Simulation summary

AlCr2S4 (Fd-3m)
functional: r²SCAN
main component V_zz of the EFG tensor at Al: 0.00 ×10²¹ V/m²
main component V_zz of the EFG tensor at Cr: -0.24 ×10²¹ V/m²
Cr quadrupolar asymmetry parameter η_Q: 0.00
magnitude of the Cr quadrupole coupling constant: 0.867 MHz
highest nuclear quadrupole resonance frequency of chromium: 0.434 MHz
main component V_zz of the EFG tensor at S: 5.44 ×10²¹ V/m²

monoclinic VF₃ (No. 15)
functional: r2SCAN+U
main component V_zz of the EFG tensor at V: -8.10 ×10²¹ V/m²
V quadrupolar asymmetry parameter η_Q: 0.27
magnitude of the V quadrupole coupling constant: 10.2 MHz
highest nuclear quadrupole resonance frequency of vanadium: 2.17 MHz

Cs2TcCl2F4 (C2/m)
functional: r2SCAN+rVV10
main component V_zz of the EFG tensor at F: 10.6 ×10²¹ V/m²
F quadrupolar asymmetry parameter η_Q: 0.10

Y2Cr4Si3C3 (C2/c)
functional: r²SCAN
main component V_zz of the EFG tensor at Y: -2.15 ×10²¹ V/m²
Y quadrupolar asymmetry parameter η_Q: 0.46

Na2MgTe2 (Ibam)
functional: r2SCAN+rVV10
main component V_zz of the EFG tensor at Na: -0.68 ×10²¹ V/m²
Na quadrupolar asymmetry parameter η_Q: 0.42
magnitude of the Na quadrupole coupling constant: 1.70 MHz
highest nuclear quadrupole resonance frequency of sodium: 0.876 MHz
main component V_zz of the EFG tensor at Mg: 0.50 ×10²¹ V/m²
Mg quadrupolar asymmetry parameter η_Q: 0.35

high-pressure hexagonal Li₂CO₃
functional: r²SCAN
main component V_zz of the EFG tensor at Li: -0.102 ×10²¹ V/m²
Li quadrupolar asymmetry parameter η_Q: 0.00
magnitude of the Li quadrupole coupling constant: 0.099 MHz
highest nuclear quadrupole resonance frequency of lithium: 0.050 MHz
main component V_zz of the EFG tensor at C: 3.34 ×10²¹ V/m²
C quadrupolar asymmetry parameter η_Q: 0.00

monoclinic La₂Cu₂Zn₃ (No. 12)
functional: r²SCAN
main component V_zz of the EFG tensor at La: 15.0 ×10²¹ V/m²
La quadrupolar asymmetry parameter η_Q: 0.37
magnitude of the La quadrupole coupling constant: 74.9 MHz
highest nuclear quadrupole resonance frequency of lanthanum: 15.8 MHz
main component V_zz of the EFG tensor at Cu: 4.23 ×10²¹ V/m²
Cu quadrupolar asymmetry parameter η_Q: 0.28

La7C2Bi3 (Cmmm)
functional: r2SCAN+rVV10
main component V_zz of the EFG tensor at C: 0.38 ×10²¹ V/m²
C quadrupolar asymmetry parameter η_Q: 0.41

LaRh2Cu3 (P6/mmm)
functional: r²SCAN
main component V_zz of the EFG tensor at La: 2.06 ×10²¹ V/m²
La quadrupolar asymmetry parameter η_Q: 0.00
magnitude of the La quadrupole coupling constant: 10.3 MHz
highest nuclear quadrupole resonance frequency of lanthanum: 2.20 MHz
main component V_zz of the EFG tensor at Rh: -8.17 ×10²¹ V/m²
Rh quadrupolar asymmetry parameter η_Q: 0.00

tetragonal Sc₅PdAl₄ (No. 123)
functional: r²SCAN
main component V_zz of the EFG tensor at Pd: -3.97 ×10²¹ V/m²
Pd quadrupolar asymmetry parameter η_Q: 0.00
magnitude of the Pd quadrupole coupling constant: 63.4 MHz
highest nuclear quadrupole resonance frequency of palladium: 19.0 MHz

monoclinic RaAl₂Br₈ (No. 13)
functional: r2SCAN+rVV10
main component V_zz of the EFG tensor at Ra: -10.9 ×10²¹ V/m²
Ra quadrupolar asymmetry parameter η_Q: 0.85
main component V_zz of the EFG tensor at Al: 0.32 ×10²¹ V/m²
Al quadrupolar asymmetry parameter η_Q: 0.95
magnitude of the Al quadrupole coupling constant: 1.15 MHz
highest nuclear quadrupole resonance frequency of aluminum: 0.306 MHz

orthorhombic SiO₂ (No. 64)
functional: r²SCAN
main component V_zz of the EFG tensor at Si: -0.47 ×10²¹ V/m²
Si quadrupolar asymmetry parameter η_Q: 0.91

Ba8BiAs3I4 (R-3m)
functional: r2SCAN+rVV10
main component V_zz of the EFG tensor at Bi: 12.1 ×10²¹ V/m²
Bi quadrupolar asymmetry parameter η_Q: 0.00
magnitude of the Bi quadrupole coupling constant: 123 MHz
highest nuclear quadrupole resonance frequency of bismuth: 20.5 MHz
main component V_zz of the EFG tensor at As: 2.96 ×10²¹ V/m²
As quadrupolar asymmetry parameter η_Q: 0.48

Fr2KInF6 (Fm-3m)
functional: r²SCAN
main component V_zz of the EFG tensor at Fr: 0.00 ×10²¹ V/m²
main component V_zz of the EFG tensor at K: 0.00 ×10²¹ V/m²
main component V_zz of the EFG tensor at In: 0.00 ×10²¹ V/m²
main component V_zz of the EFG tensor at F: 6.80 ×10²¹ V/m²
F quadrupolar asymmetry parameter η_Q: 0.00

monoclinic Cu(BF₄)F (No. 15)
functional: r2SCAN+U
main component V_zz of the EFG tensor at Cu: 23.2 ×10²¹ V/m²
Cu quadrupolar asymmetry parameter η_Q: 0.38
magnitude of the Cu quadrupole coupling constant: 123 MHz
highest nuclear quadrupole resonance frequency of copper: 63.1 MHz
main component V_zz of the EFG tensor at B: 0.195 ×10²¹ V/m²
B quadrupolar asymmetry parameter η_Q: 0.75

cubic Zr₄Bi₃ (No. 220)
functional: r²SCAN
main component V_zz of the EFG tensor at Zr: 3.63 ×10²¹ V/m²
Zr quadrupolar asymmetry parameter η_Q: 0.00
magnitude of the Zr quadrupole coupling constant: 15.5 MHz
highest nuclear quadrupole resonance frequency of zirconium: 4.64 MHz
main component V_zz of the EFG tensor at Bi: 8.31 ×10²¹ V/m²
Bi quadrupolar asymmetry parameter η_Q: 0.00

monoclinic C₁₂H₁₁ClO (No. 9)
functional: r2SCAN+rVV10
main component V_zz of the EFG tensor at O: -17.6 ×10²¹ V/m²
O quadrupolar asymmetry parameter η_Q: 0.19
magnitude of the O quadrupole coupling constant: 10.9 MHz
highest nuclear quadrupole resonance frequency of oxygen: 3.25 MHz
main component V_zz of the EFG tensor at Cl: 33.9 ×10²¹ V/m²
Cl quadrupolar asymmetry parameter η_Q: 0.12

cubic Mo₃PtN (No. 221)
functional: r²SCAN
main component V_zz of the EFG tensor at Mo: -10.0 ×10²¹ V/m²
Mo quadrupolar asymmetry parameter η_Q: 0.00
magnitude of the Mo quadrupole coupling constant: 5.32 MHz
highest nuclear quadrupole resonance frequency of molybdenum: 1.60 MHz
main component V_zz of the EFG tensor at Pt: 0.00 ×10²¹ V/m²
main component V_zz of the EFG tensor at N: 0.00 ×10²¹ V/m²

monoclinic Ra₂GeTe₂Se₂ (No. 11)
functional: r2SCAN+rVV10
main component V_zz of the EFG tensor at Ge: 1.68 ×10²¹ V/m²
Ge quadrupolar asymmetry parameter η_Q: 0.63
magnitude of the Ge quadrupole coupling constant: 7.98 MHz
highest nuclear quadrupole resonance frequency of germanium: 1.29 MHz
main component V_zz of the EFG tensor at Se: 32.7 ×10²¹ V/m²
Se quadrupolar asymmetry parameter η_Q: 0.03

monoclinic NaAg₂ZnF₆ (No. 14)
functional: r²SCAN
main component V_zz of the EFG tensor at Na: -0.87 ×10²¹ V/m²
Na quadrupolar asymmetry parameter η_Q: 0.92
magnitude of the Na quadrupole coupling constant: 2.19 MHz
highest nuclear quadrupole resonance frequency of sodium: 1.24 MHz
main component V_zz of the EFG tensor at Ag: -9.42 ×10²¹ V/m²
Ag quadrupolar asymmetry parameter η_Q: 0.21

rhombohedral Tl₂PtU₃O₁₂ (No. 166)
functional: r²SCAN
main component V_zz of the EFG tensor at Tl: -4.96 ×10²¹ V/m²
Tl quadrupolar asymmetry parameter η_Q: 0.00
main component V_zz of the EFG tensor at U: -12.9 ×10²¹ V/m²
U quadrupolar asymmetry parameter η_Q: 0.30

trigonal Cs₃Ag₂NpBr₉ (No. 164)
functional: r2SCAN+U
main component V_zz of the EFG tensor at Ag: 2.67 ×10²¹ V/m²
Ag quadrupolar asymmetry parameter η_Q: 0.03

monoclinic Bi₂PdIrO₈ (No. 10)
functional: r²SCAN
main component V_zz of the EFG tensor at Bi: -8.40 ×10²¹ V/m²
magnitude of the Bi quadrupole coupling constant: 85.8 MHz
highest nuclear quadrupole resonance frequency of bismuth: 14.2 MHz

Sr3Rh4Ga4 (I-43m)
functional: r²SCAN
main component V_zz of the EFG tensor at Ga: -9.04 ×10²¹ V/m²
Ga quadrupolar asymmetry parameter η_Q: 0.00
magnitude of the Ga quadrupole coupling constant: 37.4 MHz
highest nuclear quadrupole resonance frequency of gallium: 18.7 MHz

NaCa2PuO6 (P21/c)
functional: r2SCAN+U
main component V_zz of the EFG tensor at Na: -0.91 ×10²¹ V/m²
Na quadrupolar asymmetry parameter η_Q: 0.87
magnitude of the Na quadrupole coupling constant: 2.30 MHz
highest nuclear quadrupole resonance frequency of sodium: 1.29 MHz
main component V_zz of the EFG tensor at Ca: 3.11 ×10²¹ V/m²
Ca quadrupolar asymmetry parameter η_Q: 0.72

orthorhombic SrRuIn₄ (No. 63)
functional: r²SCAN
main component V_zz of the EFG tensor at Sr: 3.99 ×10²¹ V/m²
Sr quadrupolar asymmetry parameter η_Q: 0.21
magnitude of the Sr quadrupole coupling constant: 29.5 MHz
highest nuclear quadrupole resonance frequency of strontium: 4.89 MHz
main component V_zz of the EFG tensor at Ru: -3.33 ×10²¹ V/m²
Ru quadrupolar asymmetry parameter η_Q: 0.44

tetragonal Cs₂CdCrCl₆ (No. 139)
functional: r2SCAN+U+rVV10
main component V_zz of the EFG tensor at Cs: 0.68 ×10²¹ V/m²
Cs quadrupolar asymmetry parameter η_Q: 0.00
magnitude of the Cs quadrupole coupling constant: 0.056 MHz
highest nuclear quadrupole resonance frequency of cesium: 0.012 MHz
main component V_zz of the EFG tensor at Cd: -10.6 ×10²¹ V/m²
Cd quadrupolar asymmetry parameter η_Q: 0.00

orthorhombic Ca₃Au₂Bi₂ (No. 65)
functional: r2SCAN+rVV10
main component V_zz of the EFG tensor at Bi: -53.3 ×10²¹ V/m²
Bi quadrupolar asymmetry parameter η_Q: 0.70
magnitude of the Bi quadrupole coupling constant: 544 MHz
highest nuclear quadrupole resonance frequency of bismuth: 87.0 MHz

orthorhombic CoPt₄Cu₂ (No. 65)
functional: r²SCAN
main component V_zz of the EFG tensor at Co: -5.46 ×10²¹ V/m²
magnitude of the Co quadrupole coupling constant: 55.5 MHz
highest nuclear quadrupole resonance frequency of cobalt: 11.6 MHz
main component V_zz of the EFG tensor at Cu: 1.86 ×10²¹ V/m²
Cu quadrupolar asymmetry parameter η_Q: 0.28

monoclinic La₃Cu₂In₃ (No. 12)
functional: r²SCAN
main component V_zz of the EFG tensor at Cu: 6.19 ×10²¹ V/m²
Cu quadrupolar asymmetry parameter η_Q: 0.27
magnitude of the Cu quadrupole coupling constant: 32.9 MHz
highest nuclear quadrupole resonance frequency of copper: 16.7 MHz

tetragonal Cu₆TiVSe₈ (No. 115)
functional: r²SCAN
main component V_zz of the EFG tensor at Ti: -0.27 ×10²¹ V/m²
Ti quadrupolar asymmetry parameter η_Q: 0.00
magnitude of the Ti quadrupole coupling constant: 1.61 MHz
highest nuclear quadrupole resonance frequency of titanium: 0.344 MHz
main component V_zz of the EFG tensor at V: 0.44 ×10²¹ V/m²
V quadrupolar asymmetry parameter η_Q: 0.00

tetragonal Pd₅BiSe (No. 123)
functional: r²SCAN
main component V_zz of the EFG tensor at Bi: 1.94 ×10²¹ V/m²
Bi quadrupolar asymmetry parameter η_Q: 0.00
magnitude of the Bi quadrupole coupling constant: 19.8 MHz
highest nuclear quadrupole resonance frequency of bismuth: 3.30 MHz
main component V_zz of the EFG tensor at Se: 8.48 ×10²¹ V/m²
Se quadrupolar asymmetry parameter η_Q: 0.00